Computed values

r²SCAN+rVV10 run on C36H42Cr (C2) finished: field gradient Vzz (Cr) = 6.15 ×10²¹ V/m², field gradient's asymmetry (Cr) = 0.03, quadrupole coupling size (Cr) = 22.3 MHz, highest NQR line (Cr) = 11.2 MHz
r2SCAN run on Tb₂SiO₄Se (Pbcm) finished: field gradient Vzz (Si) = 2.32 ×10²¹ V/m², field gradient's asymmetry (Si) = 0.13, field gradient Vzz (Se) = 4.24 ×10²¹ V/m², field gradient's asymmetry (Se) = 0.78
r2SCAN run on YPd3Au4 (Immm) finished: field gradient Vzz (Y) = -2.25 ×10²¹ V/m², field gradient's asymmetry (Y) = 0.49
r²SCAN+U run on Ru₂NiSr₃O₉ (P3̄m1) finished: field gradient Vzz (Ni) = 0.057 ×10²¹ V/m², field gradient's asymmetry (Ni) = 0.00, quadrupole coupling size (Ni) = 0.223 MHz, highest NQR line (Ni) = 0.112 MHz, field gradient Vzz (Ru) = -0.78 ×10²¹ V/m², field gradient's asymmetry (Ru) = 0.00
r2SCAN run on Na3Ca3AlP4 (P63mc) finished: field gradient Vzz (Na) = 1.28 ×10²¹ V/m², field gradient's asymmetry (Na) = 0.94, quadrupole coupling size (Na) = 3.21 MHz, highest NQR line (Na) = 1.83 MHz, field gradient Vzz (Ca) = -1.29 ×10²¹ V/m², field gradient's asymmetry (Ca) = 0.66
r²SCAN+rVV10 run on Cs3La2NpS6 (C2/m) finished: field gradient Vzz (La) = 6.81 ×10²¹ V/m², field gradient's asymmetry (La) = 0.07, quadrupole coupling size (La) = 33.9 MHz, highest NQR line (La) = 7.27 MHz
r²SCAN+rVV10 run on SrY2S4 (Fd-3m) finished: field gradient Vzz (Sr) = 0.00 ×10²¹ V/m², field gradient Vzz (Y) = -3.78 ×10²¹ V/m², field gradient's asymmetry (Y) = 0.00, field gradient Vzz (S) = -1.79 ×10²¹ V/m², field gradient's asymmetry (S) = 0.00, quadrupole coupling size (S) = 3.01 MHz
r²SCAN+rVV10 run on Bi₄ZnAu₃Ba₂ (P4̄m2) finished: field gradient Vzz (Ba) = -1.92 ×10²¹ V/m², field gradient's asymmetry (Ba) = 0.68, quadrupole coupling size (Ba) = 10.9 MHz, highest NQR line (Ba) = 5.88 MHz, field gradient Vzz (Zn) = -1.46 ×10²¹ V/m², field gradient's asymmetry (Zn) = 0.00
r²SCAN+U run on RaCeCl4 (C2/c) finished: field gradient Vzz (Ra) = 15.1 ×10²¹ V/m², field gradient's asymmetry (Ra) = 0.35
r²SCAN+rVV10 run on Cs₂PoS₂ (Cmc2₁) finished: field gradient Vzz (Po) = -229 ×10²¹ V/m², field gradient's asymmetry (Po) = 0.13, field gradient Vzz (S) = 18.8 ×10²¹ V/m², field gradient's asymmetry (S) = 0.12, quadrupole coupling size (S) = 31.6 MHz, highest NQR line (S) = 15.8 MHz
r²SCAN+U run on CeLiF₄ (I4₁/a) finished: field gradient Vzz (Li) = 0.095 ×10²¹ V/m², field gradient's asymmetry (Li) = 0.00, quadrupole coupling size (Li) = 0.092 MHz, highest NQR line (Li) = 0.046 MHz, field gradient Vzz (F) = -2.57 ×10²¹ V/m², field gradient's asymmetry (F) = 0.09
r²SCAN+rVV10 run on Pb₂Fe(CN)₆ (lead(II) ferrocyanide) (P3̄) finished: field gradient Vzz (N) = -4.84 ×10²¹ V/m², field gradient's asymmetry (N) = 0.17, quadrupole coupling size (N) = 2.39 MHz, highest NQR line (N) = 1.90 MHz
r2SCAN run on BiAu₂ (I4/mmm) finished: field gradient Vzz (Bi) = 9.22 ×10²¹ V/m², field gradient's asymmetry (Bi) = 0.00, quadrupole coupling size (Bi) = 94.1 MHz, highest NQR line (Bi) = 15.7 MHz
r²SCAN+rVV10 run on BaS2 (C2/c) finished: field gradient Vzz (Ba) = -2.25 ×10²¹ V/m², field gradient's asymmetry (Ba) = 0.29, quadrupole coupling size (Ba) = 12.8 MHz, highest NQR line (Ba) = 6.51 MHz, field gradient Vzz (S) = 26.8 ×10²¹ V/m², field gradient's asymmetry (S) = 0.09
r2SCAN run on SnAuYS₃ (Pnma) finished: field gradient Vzz (Y) = 5.73 ×10²¹ V/m², field gradient's asymmetry (Y) = 0.16, field gradient Vzz (Sn) = 12.7 ×10²¹ V/m², field gradient's asymmetry (Sn) = 0.53
r²SCAN+rVV10 run on TiSnS2 (P3m1) finished: field gradient Vzz (Ti) = -2.57 ×10²¹ V/m², field gradient's asymmetry (Ti) = 0.00, quadrupole coupling size (Ti) = 15.4 MHz, highest NQR line (Ti) = 3.29 MHz, field gradient Vzz (Sn) = 17.3 ×10²¹ V/m², field gradient's asymmetry (Sn) = 0.00